Simulation summary

[MS1] Cs3Ga3Sb2AsH3 [R3]: mixing enthalpy with respect to P3m1 CsGaSbH and P3m1 CsGaAsH = 0.549 meV atom⁻¹